DFT results

Formula, Symmetry, Method, Result
tetragonal TiOF₂, "P4mm, tetragonal", r²SCAN+rVV10, volume of the unit cell 56.60 Å³; number of formula units Z 1
monoclinic intermetallic Ir₂PtAl₄, "C2/m, monoclinic", DFT (PBE), volume of the unit cell (14 atoms) 245.8 Å³
tetragonal aluminum tantalum oxide (AlTaO₄), "P4̄m2, tetragonal", PET-OMat-S+D3(BJ) (machine-learned potential), volume of the unit cell 59.56 Å³; number of atoms in the cell 6
ilmenite-type MgSiO₃, -, DFT (PBE), "volume of the unit cell (hexagonal axes, Z = 6) 271.9 Å³"